Calculated properties

When Br6CsPuY (P-31c) is calculated with r2SCAN+rVV10, the net magnetization is 0.67 μB per atom.
We ran MN12-SX on AsLiSSe (Cm) (+0.5% biaxial strain parallel to (100)) and found that its calculated direct gap Eg,dir is 1.066 eV and its median energy of optical excitations is 1.728 eV.
When Mg4Pt (Pbam) is calculated with r2SCAN, the DOS at the Fermi level is 0.38 per eV per atom.
We ran r2SCAN+rVV10 on CdS4SnTl2 (I-42m) (at T = 300 K) and found that its cubic-to-harmonic force ratio in percent at classical thermal displacements is 20, its 100 × τ_4ph⁻¹/τ_total⁻¹ for heat-carrying modes is 33 and its coherences' conductivity κC as a percentage of total lattice thermal conductivity is 17.